DFT results

## tetragonal Zn3CoFe8O16 [P-4m2]
HSE06 results
max abs(m) in Fe atomic spheres: 4.06 μ_B
max abs(m) in Co atomic spheres: 2.46 μ_B
max abs(m) in O atomic spheres: 0.30 μ_B

## triclinic FeSnF6 [P-1]
HSE06 results
max abs(m) in Fe atomic spheres: 3.50 μ_B

## BaCuV2O7 [Pnma]
HSE06 results
max abs(m) in Cu atomic spheres: 0.77 μ_B

## Cs2KNiBr6 [P-3m1]
HSE06 results
max abs(m) in Ni atomic spheres: 1.46 μ_B

## MnAlIrO6 [P-31c]
HSE06 results
max abs(m) in Mn atomic spheres: 2.96 μ_B
max abs(m) in Ir atomic spheres: 0.88 μ_B
max abs(m) in O atomic spheres: 0.17 μ_B

## monoclinic NaLi2PdF8 [P2/m]
HSE06 results
max abs(m) in F atomic spheres: 0.48 μ_B

## monoclinic TiVO4 [Pm]
HSE06 results
max abs(m) in V atomic spheres: 0.75 μ_B

## triclinic C12H24Ca2N6NiO24 [P-1]
HSE06 results
max abs(m) in Ni atomic spheres: 1.71 μ_B

## MnF4 [Pnma]
HSE06 results
max abs(m) in Mn atomic spheres: 2.38 μ_B

## NbW2Te2Se4 [P3m1]
HSE06 results
max abs(m) in Nb atomic spheres: 0.39 μ_B
max abs(m) in Te atomic spheres: 0.12 μ_B

## triclinic Mn2V3W(PO4)6 [P1]
HSE06 results
max abs(m) in Mn atomic spheres: 4.33 μ_B
max abs(m) in V atomic spheres: 1.53 μ_B
max abs(m) in W atomic spheres: 0.43 μ_B

## trigonal Ca2VO3 [P-3m1]
HSE06 results
max abs(m) in V atomic spheres: 2.24 μ_B

## triclinic RaCo(SO4)2 [P-1]
HSE06 results
max abs(m) in Co atomic spheres: 2.65 μ_B

## monoclinic Ag2ZnMnO4 [P2/m]
HSE06 results
max abs(m) in Mn atomic spheres: 2.71 μ_B

## tetragonal Rb2TlNi2F7 [I4/mmm]
HSE06 results
max abs(m) in Ni atomic spheres: 1.75 μ_B

## maricite NaFePO4
HSE06 results
max abs(m) in Fe atomic spheres: 3.48 μ_B